{"compound": "F-43m GaAs(110) deposited on P6₃/mmc AgAlO₂(10-10)", "method": "r2SCAN+rVV10", "work of separation per unit area [J/m2]": 0.70, "shortest nearest-neighbor distance across the interface [Å]": 1.99, "dipole-induced potential shift at the interface [eV]": 0.63}